{"formula": "orthorhombic AlBi3S6", "sg": "Cmc2_1, orthorhombic", "xc": "r2SCAN+rVV10 and r2SCAN", "k²_max (thickness-shear mode) [%]": 12.8, "maximum effective transverse piezoelectric coefficient e_31,f [C/m²]": 2.04, "maximum energy harvesting figure of merit [GPa]": 6.9}
{"formula": "IrAsS", "sg": "Pca21", "xc": "r2SCAN", "k²_max (thickness-shear mode) [%]": 0.0, "maximum effective transverse piezoelectric coefficient e_31,f [C/m²]": 0.15, "maximum energy harvesting figure of merit [GPa]": 0.14}
{"formula": "half-Heusler NiSbTb", "sg": "F-43m, cubic", "xc": "r2SCAN", "k²_max (thickness-shear mode) [%]": 1.5, "maximum effective transverse piezoelectric coefficient e_31,f [C/m²]": 0.46, "maximum energy harvesting figure of merit [GPa]": 1.2}
{"formula": "ferroelectric RDP (rubidium dihydrogen phosphate)", "xc": "r2SCAN", "k²_max (thickness-shear mode) [%]": 0.5, "maximum effective transverse piezoelectric coefficient e_31,f [C/m²]": 0.11, "maximum energy harvesting figure of merit [GPa]": 0.31}
{"formula": "triclinic AsO3Sr", "sg": "P1, triclinic", "xc": "r2SCAN", "k²_max (thickness-shear mode) [%]": 9.3, "maximum effective transverse piezoelectric coefficient e_31,f [C/m²]": 0.72, "maximum energy harvesting figure of merit [GPa]": 5.8}